First-principles data

- S1 Te1 W1 in P-6m2: DFT-LDA unit-cell volume 121.2 Å³, number of formula units Z 2
- Ag1 Al2 Cu2 Pt3 in Fmmm: r²SCAN+SOC unit-cell volume (Z = 4) 447.9 Å³
- hexagonal close-packed Ag: GGA-PBE unit-cell volume 35.62 Å³, number of atoms in the cell 2
- NaCaHg in Pnma: GGA-PBEsol unit-cell volume (Z = 4) 340.2 Å³
- Ge1 Si3 Ti4 in P2/m: GGA-PBE unit-cell volume (8 atoms) 120.6 Å³, volume per atom 15.08 Å³
- Cd1 I6 Rh1 Tl1 in P312: GGA-PBEsol unit-cell volume (Z = 1) 335.8 Å³
- MnB2 in P6/mmm: MS0 unit-cell volume (3 atoms) 23.22 Å³
- WRuAl in I4mm: DFT-LDA unit-cell volume 82.97 Å³, number of formula units Z 2
- Ca1 N3 W1 in C2/m: r²SCAN unit-cell volume (Z = 4) 289.4 Å³
- Cs1 I3 Sn1 in C2/m: r²SCAN+rVV10 unit-cell volume 895.0 Å³, number of atoms in the cell 20
- P1 Te2 Ti2 in R-3m: r²SCAN+rVV10 unit-cell volume (hexagonal axes) 331.8 Å³, number of atoms in the cell 15
- CaLaIrCu in Amm2: PET-OMat-S (machine-learned potential) unit-cell volume (8 atoms) 190.3 Å³